Rb2NbSeBr3Cl2 in Fmm2, No. 42 was studied in r²SCAN, where its volume of the unit cell (36 atoms) equals 1146 Å³ and its volume per atom equals 31.84 Å³. Within r2SCAN+rVV10, SnTe3 in Cmcm, No. 63 is found to have a cell volume (16 atoms) of 511.2 Å³. Within r2SCAN+rVV10, SrSn2Se3 in Immm, No. 71 is found to have a conventional cell volume of 339.4 Å³ and a number of atoms in the cell of 12. Al7InN8 in P3m1 was studied in r²SCAN, where its unit cell volume equals 175.5 Å³, its number of atoms in the cell equals 16 and its volume per atom equals 10.97 Å³. Within GGA-PBEsol, La2Ir2Ni in Immm, No. 71 is found to have a unit cell volume (10 atoms) of 203.6 Å³. Within GGA-PBE, BaPbV2Se6 in P-6m2, No. 187 is found to have a volume of the unit cell of 245.8 Å³ and a number of formula units Z of 1. Within HSE, CuBSSe in Cc, No. 9 is found to have a unit cell volume (Z = 4) of 247.8 Å³. Within LDA, scandium orthoaluminate in R3c, No. 161 is found to have a unit cell volume (hexagonal axes, Z = 6) of 282.8 Å³.